DFT results

CaCoF<sub>4</sub> (Cmmm, orthorhombic) was studied in PBEsol+U (remark: other calculations of this phase find no net moment), where its total magnetic moment equals 3.0 μB per formula unit.